Simulation summary

According to rMS-RPBEl, a neutral C vacancy in Sc3C2 in P-3m1 (35-atom cell) has an average DOS within approximately ±0.4 eV of the Fermi level of 0.453 states/eV per atom.
At the r²SCAN level, SrMg2In in P4/nmm, No. 129 shows an average volume per atom of 30.0 Å³ per atom.
At the vdW-DF2 level, In substituting for Zn (site 5 of 5) in Mg2Zn5S6Se in R3m (1 in 15) (remark: doubtful: the moment doesn't fit the electron count, so bands are partly filled on this k-mesh) shows a cell spin magnetic moment of 0.875 μB and a largest single-site spin moment (m_max) of 0.221 μB.
At the r²SCAN+U level, divanadium trioxide in P-1, No. 2 (calculated at 600 K) shows a cubic force at classical thermal amplitudes (% of harmonic) of 22, a percentage contribution of four-phonon processes to the scattering of heat-carrying phonons of 7 and an off-diagonal contribution to lattice thermal conductivity in percent of 8.